First-principles data

F4 La2 S1 (R-3m) was studied in DFT (r2SCAN), where its single-axis rms displacement u_rms (La, 0 K) equals 0.034 Å, its single-axis rms displacement u_rms (S, 0 K) equals 0.054 Å and its single-axis rms displacement u_rms (F, 0 K) equals 0.064 Å.

Ba1 Ca2 O1 Sb2 Sr1 (I4mm) was studied in r2SCAN+rVV10, where its E_f equals -1.92 eV/atom.

Within DFT-PBEsol, O4 Sc1 Ta1 (Cmmm) is found to have an isotropic aggregate VS of 3.759 km/s and a Debye temperature from elastic constants of 549.0 K.

Within r2SCAN+rVV10, Cs2 F4 Sr1 (I4/mmm) is found to have a calculated density of 4.36 g/cc, an energy relative to competing phases of 27 meV atom⁻¹ and a cohesive energy of 4.48 eV/atom.

Within DFT (r2SCAN), Ca2 Ga3 Ni2 (C2/m) is found to have a G of 42.6 GPa, an E of 108 GPa, a negative ratio of transverse to axial strain of 0.26, a calculated density of 5.30 g/cc, an inverse volume compressibility of 72.2 GPa and an A^U of 1.1.

Within PET-MAD-S 1.6 (machine-learned potential), Ga3B2NP4 (R3m) is found to have a lowest Γ-point phonon frequency excluding acoustic modes (imaginary reported as negative) of 74.19 1/cm.

Within r2SCAN + spin-orbit coupling, Fe4 Ni1 (Fmmm) is found to have a magnetocrystalline anisotropy constant of 0.63 MJ/m³, a magnetic anisotropy ΔE of 0.046 meV per magnetic atom, a μ₀H_K of 0.69 T, a magnetic hardness parameter κ of 0.38, an upper limit of the energy product of 891 kJ/m³ and a μ₀M_spin of 2.32 T. Experiment gives Fe0.8Ni0.2 (alloy) a saturation moment per atom of 2.22 μB.

Within DFT (r2SCAN), Mg6ZrBi (Amm2) is found to have a bulk elastic modulus of 49 GPa.

Ag1 F3 Rb1 Tl1 (P21/m) was studied in DFT (r2SCAN), where its valence-band separation Ev1 − Ev2 equals 0.00 eV.

Within DFT (r2SCAN), Sr3OS2 (P-3m1) is found to have a C11 of 97.9 GPa, a C12 of 45.0 GPa, a C13 of 38.1 GPa, a C33 of 106 GPa, a C44 of 45.8 GPa and a C14 of 1.5 GPa.

Within r2SCAN + spin-orbit coupling, electrons in CaPdTeO6 (P-31c) (remark: The electrons are so heavy that they may hop rather than move in bands, which the calculation assumes) is found to have a thermopower S with 1e+18 carriers/cm³ at 600 K of -829 μV K⁻¹, a thermopower S with 1e+19 carriers/cm³ at 600 K of -630 μV K⁻¹, a thermopower S with 1e+20 carriers/cm³ at 600 K of -432 μV K⁻¹ and a thermopower S with 1e+21 carriers/cm³ at 600 K of -230 μV K⁻¹.

Within DFT (r2SCAN), VCrFeAl (F-43m) is found to have a free-carrier plasma frequency of 2.72 eV, a Fermi velocity vF (rms) of 2.10 ×10⁵ m/s, a ρ·λ of 16.1 ×10⁻¹⁶ Ω m² and a degree of spin polarization of the current of -100 %.